DFT results

Compound, Symmetry, Functional, Modulus of rigidity (G) [GPa], Young's modulus of elasticity [GPa], Poisson's ratio σ, Calculated density [g cm⁻³], Hydrostatic bulk modulus [GPa], A_U
Y2OTe2, Ibam, r2SCAN+rVV10, 29.0, 76.6, 0.32, 6.01, 69.7, 1.5